Calculated properties

Formula & Space group & System & Functional & Remark & Result \\
\hline
AuInTe2 & I-42m & holes & r2SCAN+SOC & - & 600 K Seebeck coefficient when doped to 1e+18 carriers per cubic centimeter 693 uV/K; 600 K Seebeck coefficient when doped to 1e+19 carriers per cubic centimeter 495 uV/K; 600 K Seebeck coefficient when doped to 1e+20 carriers per cubic centimeter 299 uV/K; 600 K Seebeck coefficient when doped to 1e+21 carriers per cubic centimeter 120 uV/K \\
lanthanum dititanate & C2/m & negative charge carriers (e⁻) & r2SCAN+SOC & - & 600 K Seebeck coefficient when doped to 1e+18 carriers per cubic centimeter -802 uV/K; 600 K Seebeck coefficient when doped to 1e+19 carriers per cubic centimeter -604 uV/K; 600 K Seebeck coefficient when doped to 1e+20 carriers per cubic centimeter -406 uV/K; 600 K Seebeck coefficient when doped to 1e+21 carriers per cubic centimeter -208 uV/K \\
TlAsF6 & R-3 & holes & r2SCAN+SOC & - & 600 K Seebeck coefficient when doped to 1e+18 carriers per cubic centimeter 825 uV/K; 600 K Seebeck coefficient when doped to 1e+19 carriers per cubic centimeter 627 uV/K; 600 K Seebeck coefficient when doped to 1e+20 carriers per cubic centimeter 428 uV/K; 600 K Seebeck coefficient when doped to 1e+21 carriers per cubic centimeter 229 uV/K \\
Sr2Ca2Bi2O & I4/mmm & negative charge carriers (e⁻) & r2SCAN+SOC & The undoped crystal's own electrons and holes change the coefficient by 10 μV/K or more up to 10¹⁸ per cm³ at 900 K, and the second set's often at heavier doping and lower temperature too. Those values hang on the gap, and on giving electrons and holes the same relaxation time. r2SCAN usually makes a gap too narrow. HSE06 gives these bands a gap of 0.75 eV & 600 K Seebeck coefficient when doped to 1e+18 carriers per cubic centimeter -414 uV/K; 600 K Seebeck coefficient when doped to 1e+19 carriers per cubic centimeter -227 uV/K; 600 K Seebeck coefficient when doped to 1e+20 carriers per cubic centimeter -86 uV/K \\
rock salt calcium telluride & - & positive charge carriers (holes) & r2SCAN+SOC & - & 600 K Seebeck coefficient when doped to 1e+18 carriers per cubic centimeter 539 uV/K; 600 K Seebeck coefficient when doped to 1e+19 carriers per cubic centimeter 342 uV/K; 600 K Seebeck coefficient when doped to 1e+20 carriers per cubic centimeter 161 uV/K; 600 K Seebeck coefficient when doped to 1e+21 carriers per cubic centimeter 49 uV/K \\
CuGaI4 & I-4 & negative charge carriers (e⁻) & r2SCAN+SOC & - & 600 K Seebeck coefficient when doped to 1e+18 carriers per cubic centimeter -656 uV/K; 600 K Seebeck coefficient when doped to 1e+19 carriers per cubic centimeter -459 uV/K; 600 K Seebeck coefficient when doped to 1e+20 carriers per cubic centimeter -271 uV/K; 600 K Seebeck coefficient when doped to 1e+21 carriers per cubic centimeter -113 uV/K \\
Sr3Ge2B6O16 & P-1 & holes & r2SCAN+SOC & The holes are so heavy that they may hop rather than move in bands, which the calculation assumes & 600 K Seebeck coefficient when doped to 1e+18 carriers per cubic centimeter 802 uV/K; 600 K Seebeck coefficient when doped to 1e+19 carriers per cubic centimeter 604 uV/K; 600 K Seebeck coefficient when doped to 1e+20 carriers per cubic centimeter 406 uV/K; 600 K Seebeck coefficient when doped to 1e+21 carriers per cubic centimeter 207 uV/K \\
Na3SnSi3O9F & C2/m & positive charge carriers (holes) & HSE06+SOC & The holes are so heavy that they may hop rather than move in bands, which the calculation assumes & 600 K Seebeck coefficient when doped to 1e+18 carriers per cubic centimeter 748 uV/K; 600 K Seebeck coefficient when doped to 1e+19 carriers per cubic centimeter 550 uV/K; 600 K Seebeck coefficient when doped to 1e+20 carriers per cubic centimeter 351 uV/K; 600 K Seebeck coefficient when doped to 1e+21 carriers per cubic centimeter 152 uV/K \\
clinopyroxene NaScGe2O6 & - & negative charge carriers (e⁻) & r2SCAN+SOC & - & 600 K Seebeck coefficient when doped to 1e+18 carriers per cubic centimeter -493 uV/K; 600 K Seebeck coefficient when doped to 1e+19 carriers per cubic centimeter -298 uV/K; 600 K Seebeck coefficient when doped to 1e+20 carriers per cubic centimeter -125 uV/K \\
Nb(S2)(P2S6) & Cmce & negative charge carriers (e⁻) & r2SCAN+SOC & - & 600 K Seebeck coefficient when doped to 1e+18 carriers per cubic centimeter -684 uV/K; 600 K Seebeck coefficient when doped to 1e+19 carriers per cubic centimeter -486 uV/K; 600 K Seebeck coefficient when doped to 1e+20 carriers per cubic centimeter -289 uV/K; 600 K Seebeck coefficient when doped to 1e+21 carriers per cubic centimeter -102 uV/K \\
CsYZnSe3 & Cmcm & negative charge carriers (e⁻) & r2SCAN+SOC & - & 600 K Seebeck coefficient when doped to 1e+18 carriers per cubic centimeter -598 uV/K; 600 K Seebeck coefficient when doped to 1e+19 carriers per cubic centimeter -400 uV/K; 600 K Seebeck coefficient when doped to 1e+20 carriers per cubic centimeter -210 uV/K; 600 K Seebeck coefficient when doped to 1e+21 carriers per cubic centimeter -69 uV/K \\
Mg(BF4)F & C2/c & positive charge carriers (holes) & HSE06+SOC & The holes are so heavy that they may hop rather than move in bands, which the calculation assumes & 600 K Seebeck coefficient when doped to 1e+18 carriers per cubic centimeter 896 uV/K; 600 K Seebeck coefficient when doped to 1e+19 carriers per cubic centimeter 698 uV/K; 600 K Seebeck coefficient when doped to 1e+20 carriers per cubic centimeter 499 uV/K; 600 K Seebeck coefficient when doped to 1e+21 carriers per cubic centimeter 300 uV/K \\
Sr2ZnF6 & Cmce & positive charge carriers (holes) & r2SCAN+SOC & The holes are so heavy that they may hop rather than move in bands, which the calculation assumes & 600 K Seebeck coefficient when doped to 1e+18 carriers per cubic centimeter 845 uV/K; 600 K Seebeck coefficient when doped to 1e+19 carriers per cubic centimeter 647 uV/K; 600 K Seebeck coefficient when doped to 1e+20 carriers per cubic centimeter 448 uV/K; 600 K Seebeck coefficient when doped to 1e+21 carriers per cubic centimeter 247 uV/K \\
Ba3TeS2 & P-3m1 & positive charge carriers (holes) & HSE06+SOC & - & 600 K Seebeck coefficient when doped to 1e+18 carriers per cubic centimeter 568 uV/K; 600 K Seebeck coefficient when doped to 1e+19 carriers per cubic centimeter 371 uV/K; 600 K Seebeck coefficient when doped to 1e+20 carriers per cubic centimeter 183 uV/K; 600 K Seebeck coefficient when doped to 1e+21 carriers per cubic centimeter 68 uV/K \\
BiTeO4 & Cc & positive charge carriers (holes) & HSE06+SOC & - & 600 K Seebeck coefficient when doped to 1e+18 carriers per cubic centimeter 733 uV/K; 600 K Seebeck coefficient when doped to 1e+19 carriers per cubic centimeter 534 uV/K; 600 K Seebeck coefficient when doped to 1e+20 carriers per cubic centimeter 337 uV/K; 600 K Seebeck coefficient when doped to 1e+21 carriers per cubic centimeter 145 uV/K \\
K2AgP & Cmcm & positive charge carriers (holes) & r2SCAN+SOC & The undoped crystal's own electrons and holes change the coefficient by 10 μV/K or more up to 10¹⁸ per cm³ at 900 K, and the second set's often at heavier doping and lower temperature too. Those values hang on the gap, and on giving electrons and holes the same relaxation time. r2SCAN usually makes a gap too narrow. HSE06 gives these bands a gap of 1.83 eV & 600 K Seebeck coefficient when doped to 1e+18 carriers per cubic centimeter 777 uV/K; 600 K Seebeck coefficient when doped to 1e+19 carriers per cubic centimeter 579 uV/K; 600 K Seebeck coefficient when doped to 1e+20 carriers per cubic centimeter 382 uV/K; 600 K Seebeck coefficient when doped to 1e+21 carriers per cubic centimeter 191 uV/K \\